Mg6AuSn2 (Immm, no. 71) | DFT (r2SCAN) | interband imaginary permittivity ε″ at 0.5 eV: 47 | interband imaginary permittivity ε″ at 0.75 eV: 25 | interband imaginary permittivity ε″ at 1 eV: 20 | interband imaginary permittivity ε″ at 1.25 eV: 13 | interband imaginary permittivity ε″ at 1.5 eV: 12 | interband imaginary permittivity ε″ at 2 eV: 7.6